First-principles data

Compound; Symmetry; System; Theory; Result
KThP3O10; P212121; -; r²SCAN; "mass density 4.10 g cm⁻³; formation energy ΔE_cp relative to the most competing phases -7 meV atom⁻¹; cohesive energy of the solid 5.85 eV atom⁻¹"
tetragonal Ge1 Mn2; I4/mmm, no. 139; double counting: fixed, kelvin: 600; PBEsol+DMFT at 600 K with a fixed double counting; minimum of the magnetic-ion character at the VBM and at the CBM (DMFT, 0 if gapless or if the gap is set by a wide band) 0.0 %